First-principles data

monoclinic In1 Nb1 O4 in C2/m, #12, at 600 kelvin
functional: r²SCAN
wavenumber below which vibrational modes carry 50% of the heat current: 61 cm^-1
wavenumber below which vibrational modes carry 90% of the heat current: 362 cm^-1

tetragonal Be1 Fe1 Si1 in I4mm, #107
functional: r²SCAN
hull distance: 17 meV atom⁻¹
atomization energy per atom: 4.63 eV per atom
density: 5.40 g cm⁻³
measured: Be1 Fe1 Si1 (Γ): density = 5.13 g/cm³

cubic C1 O3 Zr4 in Pm3̄m, #221
functional: MS2
cell volume per atom: 12.1 Å3/atom

tetragonal Ir1 Pd3 Pt4 in I4/mmm, #139
functional: GGA-PBEsol
calculated E_gap: 0.00 eV